Calculated properties

When Hf6RhBi2 (P-62m) is calculated with DFT-r2SCAN, the energy above hull is 0.0 meV/atom, the cohesive energy is 5.74 eV/atom, the states at Fermi level is 0.51 per eV per atom, the unenhanced Sommerfeld coefficient is 10.80 mJ/(mol K²), the density is 13.48 g/cm³ and the formation energy with spin-orbit coupling is -0.366 eV/atom.